DFT (PBEsol) gives CdSc2Ag [P4/mmm, tetragonal] (at the lattice parameters of CdY2Ag) a lowest optical phonon at the zone centre (negative if imaginary) of 57.36 cm⁻¹.
DFT (PBEsol) predicts that SrZrO3 [Pnma, orthorhombic] (+2% equibiaxial strain in (001)) has a lowest optical phonon at the zone centre (negative if imaginary) of 92.15 cm⁻¹, a mean electronic relative permittivity of 4.673 and a long-wavelength refractive index (mean over directions) of 2.162.
PET-OMat-S (machine-learned potential) gives Sc4Y3N7 [R3m, rhombohedral] a lowest optical phonon at the zone centre (negative if imaginary) of 75.30 cm⁻¹.
SevenNet-l3i5 (machine-learned potential) gives VTaC [R3m] a lowest optical phonon at the zone centre (negative if imaginary) of 180.8 cm⁻¹.